In3PAs2 (Cmc21) by r2SCAN+SOC -> volume of the conventional unit cell (24 atoms) 660.1 Å³
IrCo3 (Cmmm) by RPBE -> volume of the conventional unit cell 98.42 Å³, number of formula units Z 2
alpha-cuprous aluminum chloride by r2SCAN meta-GGA -> volume of the conventional unit cell 295.4 Å³, number of formula units Z 2
YAB (yttrium aluminum borate) by r2SCAN meta-GGA -> volume of the conventional unit cell (hexagonal axes, Z = 3) 538.8 Å³
SnIrV (F-43m) by r2SCAN meta-GGA -> volume of the conventional unit cell (12 atoms) 222.0 Å³, volume per atom 18.50 Å³
Mo₄NbTi (P-3m1) by r2SCAN+SOC -> volume of the conventional unit cell (Z = 1) 95.75 Å³
Y5NiS4 (I4/m) by DFT (PBEsol) -> volume of the conventional unit cell (20 atoms) 410.7 Å³, volume per atom 20.54 Å³
MoW₂S₅Se (Cm) by SCAN+rVV10 -> volume of the conventional unit cell 333.0 Å³, number of atoms in the cell 18